Simulation summary

Ni-Rh-Ga compound Ni$_{4}$Rh$_{4}$Ga in #139 by r2SCAN meta-GGA → interband part of Im ε(ω) at a photon energy of 3 eV 14, interband part of Im ε(ω) at a photon energy of 5 eV 5.6